We ran BEEF-vdW on Ba2HfFeO6 (Fm-3m, No. 225) and found that its unit cell volume (40 atoms) is 549.2 Å³.